Simulation summary

r²SCAN+D4 predicts that Th2CI3 (C2/m) has a formation energy per atom of -1.20 eV atom⁻¹.
r²SCAN+rVV10 predicts that BaTm2Te4 (Pnma) has a formation energy per atom of -1.81 eV atom⁻¹.